Computed values

Crystal; Space group; Functional; Remark; Result
orthorhombic K2CrS2; Cmc21; PBE; -; net magnetic moment per formula unit 0.00 μB
triclinic Ba2V3HP6O22; P-1; r2SCAN+U; -; net magnetic moment per formula unit 6.00 μB
tetragonal Y2Sc2Ga2O; I4/mmm; r2SCAN+rVV10; -; magnetic moment 0.00 μB/formula unit
Sc2NiGaO6; R3; HSE12s; another spin order may be lower; total magnetic moment 1.0 μB per formula unit
monoclinic Co2V2O7 (cobalt pyrovanadate); P21/c; r2SCAN+U; -; magnetic moment per formula unit 0.00 μB
hexagonal YMgTl; P63mc; r²SCAN; -; total spin moment 0.00 μB/formula unit
hexagonal Mg2CdTeSe2; P63mc; r2SCAN+rVV10; -; magnetic moment per formula unit 0.00 μB
orthorhombic Ta3Ge; Pnma; r²SCAN; -; magnetic moment 0.00 μB per formula unit
hexagonal MnSi2 (manganese disilicide); P6422; optPBE-vdW; another spin order may be lower; magnetic moment per formula unit 1.00 μB
rhombohedral LiNbN2; R-3m; r²SCAN; -; total spin moment 0.00 μB per formula unit
triclinic RbCd2PuCl8; P-1; r2SCAN+rVV10; -; net moment 5.00 μB/formula unit
trigonal SnTe2 (tin ditelluride); P-3m1; vdW-DF3-opt2; -; total magnetic moment 0.00 μB per formula unit
cubic Ta2WMo; Fm-3m; PBEsol; -; net moment per formula unit 0.00 μB
trigonal Ra2RuH6; P-3m1; r2SCAN+rVV10; -; magnetic moment 0.00 μB per formula unit
Zr2TiSn; P4/mmm; r²SCAN; -; net moment per formula unit 0.00 μB
cadmium silicon phosphide chalcopyrite; -; HSE06; -; total magnetic moment 0.00 μB per formula unit
orthorhombic GdCu2; Imma; HSE06; other calculations of this phase find no net moment; magnetic moment per formula unit 7.46 μB
tetragonal LaEuAlO4; I4mm; r²SCAN; -; total magnetic moment per formula unit 0.00 μB
trigonal Y2TcH6; P-3m1; PBEsol; -; total magnetic moment 0.00 μB/formula unit
triclinic Li2CoW2O8; P-1; r2SCAN+U; -; net magnetic moment 0.00 μB per formula unit
monoclinic La2PdS5; P21/c; r2SCAN+rVV10; -; net magnetic moment per formula unit 0.00 μB
cubic K3ReH6; Fm-3m; optB88-vdW; other calculations of this phase find no net moment; net magnetic moment per formula unit 2.0 μB
tetragonal Ca2Sn (dicalcium stannide); P4/n; r2SCAN+rVV10; -; net magnetic moment per formula unit 0.00 μB
trigonal Pr2O2Se (praseodymium oxyselenide); P-3m1; HSEsol; other calculations of this phase find no net moment; magnetic moment 4.0 μB per formula unit
cubic HfCoSi; F-43m; PBEsol; another spin order may be lower; net moment 0.78 μB per formula unit
rhombohedral Ni3AgAl4; R3m; r²SCAN; another spin order may be lower; total magnetic moment per formula unit 1.79 μB
Cu2CoBr5; Cm; r2SCAN+U+rVV10; -; total spin moment 2.0 μB/formula unit
MgMnIr2; R-3m; r²SCAN; -; total spin moment per formula unit 0.00 μB
tetragonal Co2RhAl3; P4/mmm; PBE; -; total magnetic moment 0.34 μB per formula unit
tetragonal Sr2RuTaO6; P4/mmm; HSE03; -; total magnetic moment per formula unit 1.11 μB
C15 ScAl2; -; r²SCAN; -; net moment per formula unit 0.00 μB
hexagonal RbHgP; P63/mmc; HSEsol; -; magnetic moment 0.00 μB/formula unit